Simulation summary

When CsAg2Hg2F7 (space group I4/mmm) is calculated with DFT (r2SCAN), the density of states at the Fermi level is 0.026 per eV per atom.
When BaSrYSbO6 (space group F-43m, #216) is calculated with r²SCAN shifted to the HSE06 gap, the n(0) is 1.90, the ε_inf is 3.60, the RI at 589 nm is 1.93, the Abbe number (νd) is 47, the E_onset (direct absorption, α = 1/μm) is 6.29 eV and the theoretical energy difference ΔE (absorption onset minus band gap) is 0.67 eV.